When orthorhombic Ga3ZnHf2 (space group No. 65) is calculated with r2SCAN, the ε1 at 633 nm is 5.9 and the imaginary part of the dielectric function at 633 nm is 21.
We ran PBEsol on the (110) surface of BeCu (space group Pm-3m) (15.1 Å film) and found that its density of electronic states g(E) within roughly 0.2 eV on either side of the Fermi level is 0.295 states/eV per atom.
We ran r2SCAN on trigonal NiSi9 (space group No. 164) and found that its volume is 17.7 Å³/atom.
We ran HSE06 on hexagonal SnNaN (space group No. 186) and found that its computed band gap is 1.79 eV.
We ran r2SCAN on tetragonal Co2LaSrSi2 (space group No. 99) and found that its hyperbolic spectral bandwidth Δ(ħω) is 0.00 eV and its mean ε2 over 800–2500 nm (interband only, no Drude term) is 29.
We ran PBEsol on rhombohedral CaNa2GeCl6 (space group No. 146) (ε_biax = -0.75% in the (0001) plane) and found that its strain energy per atom is 0.327 meV per atom and its ⟨σ∥⟩ (tension positive) is -0.276 GPa.
We ran r2SCAN+D3(BJ) on trigonal TaZrSeTe3 (space group No. 156) (ε_biax = +0.5% in the (0001) plane) and found that its a-axis length is 3.805 angstrom, its c is 13.27 angstrom, its crystallographic density Dx is 7.325 g cm⁻³, its mean nearest-neighbour distance is 2.777 angstrom, its shortest Zr–neighbor distance in the first coordination shell is 2.673 angstrom and its first-shell Zr bond distance (max.) is 2.894 angstrom.
We ran PBEsol+DMFT on a neutral Cu vacancy (site 2 of 2) in Ni3Cu4 (space group I4/mmm) (35-atom cell) and found that its largest lasting magnetic moment of any d shell in the paramagnetic regime is 0.274 Bohr magnetons and its maximum short-time (τ = 0) d-shell moment is 1.013 Bohr magnetons.
When cubic RuCaSrBaO6 (space group No. 216) is calculated with LDA (remark: not the ground state; doubtful: the cell and its end members may not have kept one structure), the mixing energy relative to Ba2CaRuO6 and Sr2CaRuO6 in the Fm-3m structure is 3.570 meV per atom.
We ran r2SCAN+U+rVV10 on triclinic VHgCl3 (space group No. 2) and found that its magnetic moment at the V site is 1.97 Bohr magnetons.
When BaSrMg2Sn2 (space group P-3m1) is calculated with r2SCAN, the hyperbolic spectral bandwidth Δ(ħω) is 0.00 eV and the mean ε2 over 800–2500 nm (interband only, no Drude term) is 8.8.
We ran r2SCAN on cubic RuMoVNb (space group No. 216) (remark: metallic, and in good metals electrons carry most of the heat) and found that its Pugh ratio (K/G) is 2.20, its longitudinal acoustic velocity is 6.47 km s⁻¹, its shear sound velocity is 3.45 km s⁻¹, its average sound speed v_avg is 3.85 km s⁻¹, its Debye temp. is 465 K and its κ_min is 1.2 W m-1 K-1.
When KSrBiCl6 (space group P-31c) is calculated with r2SCAN+rVV10, the electric field gradient (EFG) Vzz at potassium nuclei is 0.46 ×10²¹ V/m², the ηQ(K) is 0.00, the size of the K NMR quadrupolar coupling CQ is 0.665 MHz, the frequency of the uppermost K NQR line is 0.332 MHz, the electric field gradient (EFG) Vzz at strontium nuclei is 2.44 ×10²¹ V/m² and the ηQ(Sr) is 0.00.
When monoclinic AuAsSe (space group No. 8) (at 300 kelvin) is calculated with r2SCAN+rVV10 (remark: metallic, and in good metals electrons carry most of the heat; the lattice part leaves out scattering by electrons, so may be too high), the lattice thermal conductivity along the a axis is 1.9 W m-1 K-1, the κ_lat (b axis) is 21 W m-1 K-1 and the κ_lat (c axis) is 8.4 W m-1 K-1.
When trigonal Al2CrTa3C2 (space group No. 156) is calculated with r2SCAN, the colour parameter L* is 75, the a* is 2, the CIELAB b* is 5 and the C*ab is 5.
When rhombohedral Ti5Si2C3 (space group No. 166) is calculated with r2SCAN, the reflectivity at 450 nm is 46 %, the reflectivity at 550 nm is 49 %, the reflectivity at 633 nm is 50 % and the reflectivity at 650 nm is 51 %.
We ran r2SCAN + SOC on rhombohedral CdBaAsI (space group No. 166) and found that its spin splitting ΔEVB is 0.00 meV, its linear spin-splitting coefficient for holes is 0.00 eV Å, its magnitude of the conduction-band spin splitting is 0.00 meV and its k-linear conduction-band spin-splitting coefficient is 0.00 eV Å.
We ran r2SCAN on Sr4HfCoO8 (space group Cmmm) and found that its a-axis length is 5.522 angstrom, its unit-cell edge length b is 12.63 angstrom and its c is 5.500 angstrom.
We ran PBEsol+U on MgZn3S2Se2 (space group Pm) and found that its computed band gap is 1.73 eV.
We ran r2SCAN on monoclinic Al4CaO7(110) surface (space group No. 15) (top layer half a plane of O, then Al and CaO2, from the bulk band edges) and found that its CBM depth below vacuum is 1.61 eV.
When Lu6As3Sb2Bi (space group C2/m) is calculated with PBEsol, the density of electronic states g(E) within roughly 0.4 eV on either side of the Fermi level is 0.182 states/eV per atom.
When rhombohedral Ga2CaB2O7 (space group No. 155) is calculated with PBEsol, the lowest zone-center optical phonon frequency (negative if imaginary) is -68.05 cm⁻¹, the orientationally averaged electronic relative permittivity εr,∞ is 2.747, the direction-averaged n(0) is 1.657 and the birefringence Δn (ne − no) is -0.049.
When orthorhombic UCe2LaO8 (space group No. 47) is calculated with r2SCAN+U, the O 2p PDOS per atom integrated over occupied states is 4.6 and the occupied O 2p band center relative to the valence band maximum is -3.06 eV.
We ran r2SCAN on tetragonal AlCd4Y5 (space group No. 123) and found that its compression modulus is 62 GPa.